Q: What does DFT-r2SCAN give for Ca3Rh2Au (P4/mmm)?
A: The ρλ product along the least favorable axis is 22.1 ×10⁻¹⁶ Ω m².

Task: estimate the DFT-r2SCAN result for the (001) NdAg8Zn4 surface (I4/mmm).
Answer: work function 4.07 eV

Task: estimate the DFT-r2SCAN result for HfNiCu (Cmcm).
Answer: cell volume per atom 14.4 Å³/atom

Task: estimate the r²SCAN with HSE06 band edges result for an aluminum-on-germanium substitution in wurtzstannite Cu2ZnGeS4 (in the growth that favours it most).
Answer: ΔH_f (E_F = E_VBM + E_g/2) 0.17 eV